First-principles data

| Formula | Space group | System | Theory | Remark | Result |
|---|---|---|---|---|---|
| Y4N2S3 | Pnnm | C on N's site | HSE | - | (+2/+3) thermodynamic transition level above the valence band edge 0.95 eV; (+2/+3) thermodynamic transition level below the conduction band edge 1.18 eV; (+1/+2) thermodynamic transition level above the valence band edge 1.20 eV; (+1/+2) thermodynamic transition level below the conduction band edge 0.92 eV; (−1/+1) thermodynamic transition level above the valence band edge 1.97 eV; (−1/+1) thermodynamic transition level below the conduction band edge 0.16 eV |
| monoclinic Li2B6O9F2 | Cc, monoclinic | missing F atom, Wyckoff site 4a, x = 0.27, y = 0.36, z = 0.15 | HSE | further charges may be stable | (0/+1) thermodynamic transition level above the valence band edge 6.05 eV; (0/+1) thermodynamic transition level below the conduction band edge 2.07 eV; (−1/0) thermodynamic transition level above the valence band edge 7.18 eV; (−1/0) thermodynamic transition level below the conduction band edge 0.94 eV |
| tetragonal Mg2HgCdS4 | I-42m, tetragonal | missing S atom | DD-RSH-CAM | further charges may be stable | (0/+2) thermodynamic transition level above the valence band edge 1.89 eV; (0/+2) thermodynamic transition level below the conduction band edge 1.39 eV |
| zinc blende InP | - | S–vacancy defect pair (S_P–v_P) | r²SCAN | the host may rearrange around S_P–v_P(0) | (0/+2) thermodynamic transition level above the valence band edge 0.54 eV |
| melt-quenched amorphous Si0.4N0.4O0.2 | - | interstitial Cl, arithmetic mean over sites | HSE | this method failed its lab check in oxides; a learned potential made the glass | (0/+1) thermodynamic transition level above the valence band edge 1.16 eV; (0/+1) thermodynamic transition level below the conduction band edge 3.52 eV; (−1/0) thermodynamic transition level above the valence band edge 0.95 eV; (−1/0) thermodynamic transition level below the conduction band edge 3.74 eV; (−1/+1) thermodynamic transition level above the valence band edge 1.05 eV; (−1/+1) thermodynamic transition level below the conduction band edge 3.63 eV |
| tetragonal Ba2GeSb4S10 | P4_2/mbc, tetragonal | Ge-on-Sb antisite defect, 8h site at (0.13, 0.41, 0) | r²SCAN+rVV10 with HSE06 band edges | - | (0/+1) thermodynamic transition level above the valence band edge 0.54 eV; (0/+1) thermodynamic transition level below the conduction band edge 1.32 eV; (−1/0) thermodynamic transition level above the valence band edge 0.56 eV; (−1/0) thermodynamic transition level below the conduction band edge 1.30 eV |
| AlTaO4 | C2/m | interstitial H | HSE | - | (−1/+1) thermodynamic transition level above the valence band edge 4.51 eV; (−1/+1) thermodynamic transition level below the conduction band edge 1.23 eV |
| wurtzite AlN | - | B–Sc defect pair (B_Al–Sc_Al) | r²SCAN | - | (0/+1) thermodynamic transition level above the valence band edge 0.35 eV; (−1/0) thermodynamic transition level above the valence band edge 4.90 eV |